Calculated properties

r2SCAN, initial state alone predicts that CeNi2 (space group I4/mmm) (element: Ni) has a mean initial-state estimate of the Ni 2p3/2 binding energy of 852.67 eV and a range of the initial-state estimates of Ni 2p3/2 over the sites of 0.27 eV.